Task: estimate the PBEsol result for Sn$_{3}$Cd$_{3}$Se$_{5}$Te [P4mm, #99] (on the lattice of Sn3Ge3Se5Te).
Answer: computed electronic band gap 0.00 eV

Q: What does HSE06 give for LiCrHfS$_{4}$ [Imma, #74]?
A: The computed electronic band gap is 2.16 eV.

Task: estimate the r²SCAN result for Rh$_{3}$Pt$_{4}$ [Immm, #71].
Answer: computed electronic band gap 0.00 eV

Task: estimate the HSE06 result for Cs$_{4}$Cu$_{2}$Cd$_{5}$S$_{8}$ [C2, #5].
Answer: computed electronic band gap 3.13 eV

Task: estimate the Hartree-Fock result for SnGe3Si6 [Imm2] (+1.5% biaxial strain in the (100) plane) (remark: doubtful).
Answer: computed electronic band gap 5.90 eV

Q: What does r²SCAN give for Nd$_{5}$Si$_{3}$C [P6$_{3}$/mcm, #193] (remark: 4f levels left out)?
A: The computed electronic band gap is 0.00 eV.

Q: What does HSE06 give for CuMgV$_{2}$O$_{7}$ [P2/c, #13]?
A: The computed electronic band gap is 3.49 eV.

Task: estimate the HSE06 result for Na$_{2}$LiAlP$_{2}$ [Cmce, #64].
Answer: computed electronic band gap 2.60 eV

Task: estimate the DD-PBE0 result for C3H7PO2 [P-1] (at 1 GPa).
Answer: computed electronic band gap 7.40 eV

Q: What does HSE06 give for Ca(SCN)$_{2}$·4H$_{2}$O [P3$_{2}$21, #154]?
A: The computed electronic band gap is 5.66 eV.

Q: What does HSE06 give for Hg$_{2}$SiTe$_{4}$ [I$\bar{4}$, #82]?
A: The computed electronic band gap is 1.26 eV.

Task: estimate the LAK result for C$_{5}$H$_{5}$NS$_{3}$ [P$\bar{1}$, #2].
Answer: computed electronic band gap 1.45 eV

Q: What does HSE06 give for CaGaIn$_{5}$ [P4/mmm, #123]?
A: The computed electronic band gap is 0.00 eV.

Task: estimate the PBEsol result for Ba$_{2}$ZnSi [R3m, #160] (on the lattice of Ba2AuSi).
Answer: computed electronic band gap 0.00 eV

Q: What does LDA give for Ca2ZnCd3Ga2Al2 [C2]?
A: The computed electronic band gap is 0.00 eV.

Task: estimate the r²SCAN result for Zn$_{3}$WO$_{6}$ [P6$_{3}$/mcm, #193].
Answer: computed electronic band gap 2.49 eV